full-Heusler InNi2Zr by r2SCAN -> volume 15.4 Å³/atom
amorphous O66.67Te33.33, Mo_Te center by HSE06 (remark: this method failed its lab check; a learned potential made the glass) -> SD of the (+2/+1) level above E_V over sites 0.24 eV, SD of the (+1/0) level above E_V over sites 0.37 eV, SD of the (0/-1) level above E_V over sites 0.59 eV, SD of the (+2/0) level above E_V over sites 0.19 eV, SD of the (+1/-1) level above E_V over sites 0.35 eV, SD of the (+2/-1) level above E_V over sites 0.25 eV
Cl9Cs3TlV2 (C2/m) by r2SCAN+U+rVV10 -> formation energy per atom -1.82 eV per atom
CsAgPb2Cl6 (P1) by HSE06 -> calculated minimum vertical gap between the valence and conduction bands 3.81 eV, calculated E_g^SOC 2.73 eV, calculated minimum direct band gap with spin-orbit coupling 2.85 eV
Cu2Ga2S3Te (C2) by DSH -> calculated width of the largest electronic gap close to E_F 2.225 eV, calculated energy of the lowest unoccupied state relative to the highest occupied state 2.225 eV
lithium metasilicate (Cmc2_1), electrons in the conduction band by r2SCAN with spin–orbit coupling -> thermoelectric power (TEP) at 900 K with doping of 1e+18 per cubic centimetre -563 uV/K, thermoelectric power (TEP) at 900 K with doping of 1e+19 per cubic centimetre -366 uV/K, thermoelectric power (TEP) at 900 K with doping of 1e+20 per cubic centimetre -180 uV/K
LaRu2Ge2 (I4/mmm) by r2SCAN -> electrical resistivity at 300 K 19.0 micro-ohm cm
AgOPrSe (P4/nmm) by r2SCAN -> m_h* (ab plane) 0.60 mₑ, m*_h,∥c 1.5 mₑ
BiIrO4 (P2_1/c), (1 0 -1) surface plane, top layer 2 O, then O by r2SCAN -> surface energy 0.98 J/m^2
SrTeS2 (C2/c), electrons by r2SCAN with spin–orbit coupling (remark: The undoped crystal's own electrons and holes change the coefficient by 10 μV/K or more up to 10¹⁸ per cm³ at 900 K, and the second set's often at heavier doping and lower temperature too. Those values hang on the gap, and on giving electrons and holes the same relaxation time. r2SCAN usually makes a gap too narrow. HSE06 gives these bands a gap of 1.45 eV) -> thermoelectric power (TEP) at 900 K with doping of 1e+18 per cubic centimetre -485 uV/K, thermoelectric power (TEP) at 900 K with doping of 1e+19 per cubic centimetre -443 uV/K, thermoelectric power (TEP) at 900 K with doping of 1e+20 per cubic centimetre -264 uV/K, thermoelectric power (TEP) at 900 K with doping of 1e+21 per cubic centimetre -130 uV/K
Ba4Ga2Te2S5 (P4/mbm) by r2SCAN+rVV10 -> EFG V_zz (Ga) 3.43 ×10²¹ V/m², η of the EFG at Ga 0.01, absolute value of the nuclear quadrupole coupling constant of gallium 14.2 MHz, max. NQR freq. (Ga) 7.09 MHz, EFG V_zz (Te) -29.3 ×10²¹ V/m², η of the EFG at Te 0.58
V4Zn (I4/mmm) by r2SCAN -> shear modulus 49.2 GPa, E 132 GPa, Poisson ratio 0.34, ρ_calc 6.51 g cm⁻³, bulk modulus of elasticity 134 GPa, A^U 0.40
NH4CN7 (P2_1) by r2SCAN+rVV10 -> average QTAIM charge of C 1.52 e, average QTAIM charge of H 0.50 e, average QTAIM charge of N -0.44 e
Cr3Fe (Cmmm) by r2SCAN -> C_abs/V of a small sphere in water (400–700 nm) 8.7 μm²/μm³, C_abs/V of a small sphere in water (700–1350 nm) 3.9 μm²/μm³
ThAu2Si2 (I4/mmm), (101) surface, ending in half a plane of Th over Au by r2SCAN -> azimuthally averaged tensile surface stress 1.6 N/m
V3Re2WP6 (P-31m) by PBEsol+DMFT -> largest lasting magnetic moment of any d shell in the paramagnetic regime 0.201 μB, largest instantaneous d-electron local moment 1.843 μB, quasiparticle mass renormalisation 1.168
FeKO8Ti3 (Cm) by r2SCAN+U -> ρ_calc 3.98 g cm⁻³, formation energy with respect to competing phases 22 meV/atom
CdCu2Nd2 (Cmmm) by r2SCAN -> width of the hyperbolic region 0.00 eV, mean imaginary part of the interband dielectric function from 800 to 2500 nm 42
ClLuO3Ti (C2/m), T = 300 K by r2SCAN -> κ_lat (a axis) 3.6 W m⁻¹ K⁻¹, lattice thermal conductivity along the b axis 5.7 W m⁻¹ K⁻¹, lattice thermal conductivity along the c axis 2.4 W m⁻¹ K⁻¹
Bi4LiNb3O14 (C2/c) by r2SCAN -> m_h* (2° from c) 1.3 mₑ, m_h* (2° from a*) 2.4 mₑ, hole eff. mass (b direction) 3.8 mₑ
AgGaS4Si (I-4), Mg_Ga center by r2SCAN with HSE06 band edges (remark: further charges may be stable) -> unpaired-electron count n_unp at a net charge of 0 1, unpaired-electron count n_unp at a net charge of -1 0.00
Li2MgPuS4 (P2/m) by r2SCAN -> maximum spin moment within an atomic sphere 3.98 μB
Al4AsS3 (I4/mmm) by PBEsol -> C33 165.8 GPa, C44 27.00 GPa, frequency of the highest optical mode at Γ in the computed cell 289.6 1/cm, Poisson's ratio (Hill) 0.309, longitudinal wave velocity of the polycrystalline aggregate 6.307 km/s, transverse sound velocity v_t of the polycrystalline aggregate 3.313 km/s
Hf3Pt2 (C2/m) by r2SCAN -> calculated E_g 0.00 eV